| Compound | Space group | Case | Theory | Surface energy [J/m2] |
|---|---|---|---|---|
| Ti3GaC | P4/mbm | (101) surface, 11.8 Å film | r2SCAN meta-GGA | 2.64 |
| C3O6N8(120) surface | P21212, No. 18 | - | r2SCAN+rVV10 | 0.17 |
| TmAuGa2(010) surface | Cmcm, No. 63 | - | r2SCAN meta-GGA | 0.89 |
| SrCaVWO6(111) surface | P-1, No. 2 | - | r2SCAN meta-GGA | 1.39 |